{"formula": "AuSnSb2", "sg": "Cmmm", "xc": "r2SCAN meta-GGA", "lowest optical phonon at the zone centre (negative if imaginary) [cm⁻¹]": 33.53}
{"formula": "thallium hexachloroplatinate", "sg": "Fm-3m", "xc": "GGA-PBEsol", "lowest optical phonon at the zone centre (negative if imaginary) [cm⁻¹]": 25.90}
{"formula": "CrB-type ScSi", "sg": "Cmcm", "xc": "DFT-LDA", "lowest optical phonon at the zone centre (negative if imaginary) [cm⁻¹]": 190.0}
{"formula": "CuAl2-type AgIn2", "case": "biaxially strained by -1% in the (001) plane", "xc": "PET-MAD-S 1.6 (machine-learned potential)", "lowest optical phonon at the zone centre (negative if imaginary) [cm⁻¹]": 38.84}
{"formula": "NbAu", "sg": "P4/mmm", "xc": "HSE06 hybrid DFT", "lowest optical phonon at the zone centre (negative if imaginary) [cm⁻¹]": 133.3}
{"formula": "cubic MnZrF6", "sg": "Fm-3m", "xc": "GGA-PBEsol", "lowest optical phonon at the zone centre (negative if imaginary) [cm⁻¹]": 17.70}
{"formula": "Sr2LaFeO6", "sg": "Fm-3m", "case": "on the lattice of Ba2LaFeO6", "xc": "GGA-PBEsol", "remark": "doubtful: two programs disagree under PBEsol", "lowest optical phonon at the zone centre (negative if imaginary) [cm⁻¹]": -149.4}
{"formula": "Ba2STe", "sg": "R3m", "xc": "GGA-PBEsol", "lowest optical phonon at the zone centre (negative if imaginary) [cm⁻¹]": 17.20}
{"formula": "Ca4AsSbO", "sg": "I4mm", "case": "-0.8% biaxial strain in the (100) plane", "xc": "r2SCAN meta-GGA", "lowest optical phonon at the zone centre (negative if imaginary) [cm⁻¹]": 92.06}
{"formula": "Al6AsP2Sb3", "sg": "C2/m", "xc": "GGA-PBEsol", "lowest optical phonon at the zone centre (negative if imaginary) [cm⁻¹]": 75.41}
{"formula": "Cu2SiS2Te", "sg": "Imm2", "case": "at 16 GPa", "xc": "r2SCAN meta-GGA", "lowest optical phonon at the zone centre (negative if imaginary) [cm⁻¹]": 49.69}
{"formula": "VRu2Si", "sg": "Fm-3m", "xc": "r2SCAN meta-GGA", "remark": "not the ground state", "lowest optical phonon at the zone centre (negative if imaginary) [cm⁻¹]": 257.8}
{"formula": "BaLaNi2Bi2", "sg": "P-3m1", "xc": "HSE06 hybrid DFT", "lowest optical phonon at the zone centre (negative if imaginary) [cm⁻¹]": 54.57}
{"formula": "hexagonal zinc sulfide", "case": "+4.5% [1-100]/[0001] shear strain", "xc": "PET-OMat-S+D3(BJ) (machine-learned potential)", "lowest optical phonon at the zone centre (negative if imaginary) [cm⁻¹]": 68.55}
{"formula": "Cd2MgSeTe2", "sg": "C2", "xc": "r2SCAN meta-GGA", "lowest optical phonon at the zone centre (negative if imaginary) [cm⁻¹]": 25.88, "mean lattice thermal conductivity at 300 K [W/(m K)]": 0.889, "mean lattice thermal conductivity at 300 K with a single isotope of each element [W/(m K)]": 0.892}
{"formula": "Sc6Bi3TeSe2", "sg": "C2/m", "xc": "HSE06 hybrid DFT", "lowest optical phonon at the zone centre (negative if imaginary) [cm⁻¹]": 53.91}
{"formula": "KLiO", "sg": "Cmce", "xc": "GGA-PBEsol", "lowest optical phonon at the zone centre (negative if imaginary) [cm⁻¹]": -25.94, "mean electronic relative permittivity": 3.087, "long-wavelength refractive index (mean over directions)": 1.757}
{"formula": "Li2InGaSe4", "sg": "I-4", "case": "P = 3 GPa", "xc": "r2SCAN meta-GGA", "lowest optical phonon at the zone centre (negative if imaginary) [cm⁻¹]": 64.26, "mean electronic relative permittivity": 5.446, "long-wavelength refractive index (mean over directions)": 2.334, "birefringence (extraordinary less ordinary index)": 0.066}
{"formula": "CoCuTi2", "sg": "Imm2", "xc": "MACE-MPA-0 (machine-learned potential)", "lowest optical phonon at the zone centre (negative if imaginary) [cm⁻¹]": 54.16}
{"formula": "trirutile-type magnesium tantalate", "case": "+1.6% axial strain along [110] at fixed cross-section", "xc": "HSE06 hybrid DFT", "lowest optical phonon at the zone centre (negative if imaginary) [cm⁻¹]": -31.16}
{"formula": "ScInGaAl", "sg": "Pmmm", "xc": "PET-MAD-S 1.6 (machine-learned potential)", "lowest optical phonon at the zone centre (negative if imaginary) [cm⁻¹]": 105.3}
{"formula": "MgRh3B", "sg": "Amm2", "xc": "GGA-PBEsol", "lowest optical phonon at the zone centre (negative if imaginary) [cm⁻¹]": 112.9, "electron-phonon coupling constant λ": 0.326, "electrons' mean free path at 300 K [nm]": 7.151}
{"formula": "Sb4S3SeTe2", "sg": "R3m", "case": "+1.8% [11-20]/[1-100] shear strain", "xc": "PET-MAD-S 1.6+D3(BJ) (machine-learned potential)", "lowest optical phonon at the zone centre (negative if imaginary) [cm⁻¹]": 19.02}
{"formula": "Pt6InAl", "sg": "P4/mmm", "xc": "PET-OMat-S (machine-learned potential)", "lowest optical phonon at the zone centre (negative if imaginary) [cm⁻¹]": 64.01}